{"formula": "barite-type cesium perchlorate", "xc": "DFT-r2SCAN", "total magnetic moment per formula unit [μB]": 0.00}
{"formula": "NiZnP", "sg": "F-43m", "xc": "DFT-r2SCAN", "total magnetic moment per formula unit [μB]": 0.00}
{"formula": "Eu2Co4Si3Ge", "sg": "P4mm", "xc": "PBE+U", "total magnetic moment per formula unit [μB]": 14.22}
{"formula": "silicon disulfide", "sg": "P2_1/c", "xc": "vdW-DF-cx", "total magnetic moment per formula unit [μB]": 0.00}
{"formula": "RhHgCd", "sg": "I4/mmm", "xc": "DFT-r2SCAN", "total magnetic moment per formula unit [μB]": 0.00}
{"formula": "Ti4V3Mn5", "sg": "Amm2", "xc": "DFT-r2SCAN", "total magnetic moment per formula unit [μB]": 4.1}
{"formula": "TiNbO4", "sg": "I4_1md", "xc": "r2SCAN+U", "total magnetic moment per formula unit [μB]": 0.00}
{"formula": "KV2O5", "sg": "Pmmn", "xc": "HSE03", "remark": "doubtful: a reported test of magnetic order or of stability may not show what is said of it; other calculations of this phase find no net moment", "total magnetic moment per formula unit [μB]": 1.00}
{"formula": "CaCuSbAs", "sg": "P4/nmm", "xc": "r2SCAN+rVV10", "total magnetic moment per formula unit [μB]": 0.00}
{"formula": "rhodochrosite (manganese carbonate)", "sg": "R-3c", "xc": "BLYP", "remark": "in its own antiferromagnetic order", "total magnetic moment per formula unit [μB]": 0.00}
{"formula": "Ca2VO3", "sg": "Immm", "xc": "r2SCAN+U", "total magnetic moment per formula unit [μB]": 0.00}
{"formula": "AuCoPtSn", "sg": "F-43m", "xc": "DFT-PBE", "remark": "another spin order may be lower", "total magnetic moment per formula unit [μB]": 1.70}
{"formula": "Fe2AlB2", "sg": "Cmmm", "xc": "DFT-r2SCAN", "total magnetic moment per formula unit [μB]": 2.99}
{"formula": "Sc5TiIn6", "sg": "Immm", "xc": "DFT-HSE06", "remark": "other calculations of this phase find no net moment", "total magnetic moment per formula unit [μB]": 3.78}
{"formula": "V3Mo3Ge2", "sg": "R32", "xc": "r2SCAN+rVV10", "total magnetic moment per formula unit [μB]": 0.00}
{"formula": "La2CoCuGa6", "sg": "P4mm", "xc": "DFT-r2SCAN", "total magnetic moment per formula unit [μB]": 0.00}